Computed values

ordered Ge0.9Si0.1 [Imm2] | DFT-PBE | unit cell volume (20 atoms): 472.6 Å³ | volume per atom: 23.63 Å³
NaSnN [P6_3mc] | DFT-r2SCAN | unit cell volume: 104.6 Å³ | number of atoms in the cell: 6 | volume per atom: 17.43 Å³
ZrPt3Si2 [P6/mmm] | DFT-HSE06 | unit cell volume (Z = 1): 96.13 Å³
RbGd2F7 [C2/m] | DFT-PBE | unit cell volume (Z = 4): 740.8 Å³ | volume per atom: 18.52 Å³